First-principles data

[PBEsol] tetragonal Ni-Zn-Ga compound Ni₉ZnGa₂ [P4/mmm, tetragonal]: cell volume = 131.6 Å³, number of atoms in the cell = 12
[r2SCAN] V5B6 [Cmmm]: unit cell volume = 189.9 Å³, number of formula units Z = 2
[r²SCAN+U] heterosite iron phosphate: volume of the conventional unit cell = 275.3 Å³, number of formula units Z = 4, volume per atom = 11.47 Å³
[LDA] tetragonal YZrN₂ (yttrium zirconium nitride) [P4/mmm, tetragonal]: conventional cell volume (4 atoms) = 50.14 Å³
[HISS] rhombohedral Mn-Co compound MnCo₃ [R-3m, rhombohedral]: volume of the conventional unit cell (hexagonal axes, 12 atoms) = 157.8 Å³
[PET-OMat-S (machine-learned potential)] InBPAs [Pmm2]: cell volume V = 77.22 Å³, number of formula units Z = 1
[r2SCAN] tetragonal Cu₂CdSiSe₄ [I-42m, tetragonal]: cell volume V = 358.2 Å³, number of atoms in the cell = 16
[r2SCAN] La2Tc3Ni [R-3m]: cell volume (hexagonal axes) = 339.7 Å³, number of formula units Z = 3, volume per atom = 18.87 Å³
[PBEsol] clinoenstatite-type magnesium metagermanate: volume of the conventional unit cell = 436.1 Å³, number of atoms in the cell = 40, volume per atom = 10.90 Å³
[SevenNet-l3i5 (machine-learned potential)] In5Al3P3Sb5 [Pm]: conventional cell volume = 481.6 Å³, number of formula units Z = 1
[HSE06+D3] monoclinic Pb₃(BO₃)₂ [C2/m, monoclinic]: unit cell volume (Z = 2) = 326.5 Å³
[PBEsol] C40 tantalum disilicide [P6₄22, hexagonal]: unit cell volume = 128.9 Å³, number of atoms in the cell = 9
[PBEsol] rhombohedral B₇Bi₃As₂Sb₂ [R3m, rhombohedral]: unit-cell volume (hexagonal axes) = 741.2 Å³, number of atoms in the cell = 42, volume per atom = 17.65 Å³
[MACE-MPA-0 (machine-learned potential)] cubic CrIn₂O₄ (chromium indium oxide) [Fd-3m, cubic] (remark: not the ground state): unit cell volume = 766.0 Å³, number of formula units Z = 8, volume per atom = 13.68 Å³
[r2SCAN] hexagonal copper(II) sulfide [P6₃mc, hexagonal]: cell volume V = 276.0 Å³, number of atoms in the cell = 16
[r2SCAN] tetragonal Sr₂TeSe₂ [I4/mmm, tetragonal]: conventional cell volume = 312.0 Å³, number of formula units Z = 2